[r²SCAN+rVV10] C26H20CoN10S2 [C2/m]: mean atomic volume = 10 Å³/atom
[HSE06 hybrid DFT] FeCo2Ni5 [Cmmm]: DOS near E_F (about ±0.2 eV) = 0.225 states/eV per atom, spin polarisation near the Fermi level = -6.19 %, largest local spin magnetic moment μ_spin = 3.268 μB
[r2SCAN meta-GGA] Hf2WGa2 [P4/mbm]: D(E_F) with spin-orbit interaction = 0.49 per eV per atom
[r²SCAN+U] Ba4SrPu3O12 [C2/m]: energy above the convex hull = 3 meV/atom, mass density = 7.62 g/cm³
[DFT (PBEsol)] CsY2TlSe4 [P-6m2]: static dielectric constant κ = 16
[r2SCAN meta-GGA] Sc3Pd2Au2 [C2/m]: maximum ρλ over the transport axes = 21.1 ×10⁻¹⁶ Ω m²
[AM05] FeBiO [R-3m]: DOS near E_F (about ±0.2 eV) = 0.647 states/eV per atom, largest local spin magnetic moment μ_spin = 3.545 μB
[r2SCAN meta-GGA] LiAc2Pt4Si3 [P-4m2]: mean net atomic charge of Li from Bader analysis = 0.85 e, mean net atomic charge of Ac from Bader analysis = 1.78 e, mean net atomic charge of Pt from Bader analysis = -1.47 e, mean net atomic charge of Si from Bader analysis = 0.48 e